Simulation summary

Ga2AlVO6 (#15)
functional: hybrid DFT (HSE06)
calculated minimum direct band gap: 3.35 eV

V4WRu (#65), (001)-plane biaxial strain: -3%, cell clamped out of plane
functional: DFT (PBEsol)
lowest Γ-point phonon frequency excluding acoustic modes (imaginary reported as negative): 194.8 cm^-1